Calculations on cubic cesium sodium iron fluoride Cs₂NaFeF₆ (space group #225) with G0W0+BSE yield an electron–hole binding energy of the lowest direct excitonic state of 3.488 eV, an E_opt (first bright exciton) of 5.155 eV and a n(589 nm) with excitonic effects of 1.496.

With HSE06+BSE, we obtain for rhombohedral bismuth aluminum fluoride BiAlF₆ (space group #148) (at 8 GPa) an electron–hole binding energy of the lowest direct excitonic state of 1.118 eV, an E_opt (first bright exciton) of 5.879 eV and a n(589 nm) with excitonic effects of 1.735.